ZnCr2SnO6(11-20) surface (No. 146), O termination above O, O and ZnCr2Sn, from the bulk band edges; r2SCAN+U; CBM depth below vacuum: 4.1 eV
Cs2SrCeO4 (P2/m); r²SCAN; E_above_hull: 0.0 meV per atom; cohesive energy Ec: 4.95 eV/atom; calculated density: 5.72 g/cm³